DFT results

CuAu-ordered GaSb$_{0.5}$As$_{0.5}$ | PBE | unit cell volume (4 atoms) 107.3 Å³
KNa2 (P63/mmc) | PET-OMAD-S (machine-learned potential) | unit cell volume (Z = 4) 560.1 Å³ | volume per atom 46.68 Å³
LaAgAlSi$_{2}$ (No. 107) | r2SCAN | unit cell volume (10 atoms) 200.9 Å³
Ga$_{5}$Al$_{5}$C$_{6}$N$_{2}$ (No. 156) | PET-OMat-S (machine-learned potential) | unit cell volume (18 atoms) 215.3 Å³ | volume per atom 11.96 Å³
DyAgPb (No. 186) | r2SCAN | unit cell volume 151.0 Å³ | number of atoms in the cell 6 | volume per atom 25.17 Å³
D022 TiAl$_{3}$ | rVV10 | unit cell volume (8 atoms) 126.9 Å³
Ba$_{2}$TiNbS$_{6}$ (No. 164) | LDA | unit cell volume (10 atoms) 217.0 Å³
LaNi$_{4}$Ga (No. 65) | LDA | unit cell volume 166.0 Å³ | number of atoms in the cell 12 | volume per atom 13.84 Å³
Ag$_{11}$Bi (No. 12) | PBEsol | unit cell volume 855.4 Å³ | number of atoms in the cell 48
Ni$_{2}$NbBO$_{6}$ (No. 62) | r2SCAN+U | unit cell volume (Z = 4) 391.6 Å³
Cd$_{3}$HgSSe$_{3}$ (No. 156) | PBEsol | unit cell volume 220.5 Å³ | number of formula units Z 1 | volume per atom 27.56 Å³
Sr$_{2}$Hf$_{3}$O$_{8}$ (No. 12) | HSE06 | unit cell volume (52 atoms) 714.0 Å³
TlGaSe2 (C2/c) | r2SCAN+rVV10 | unit cell volume (16 atoms) 451.5 Å³
BaCo$_{4}$Pt$_{2}$ (No. 12) | r2SCAN | unit cell volume (56 atoms) 983.9 Å³
MgNiP$_{2}$O$_{7}$ (No. 9) | r2SCAN+U | unit cell volume (44 atoms) 474.8 Å³
dzharkenite (FeSe$_{2}$) | r2SCAN | unit cell volume (Z = 4) 192.1 Å³ | volume per atom 16.01 Å³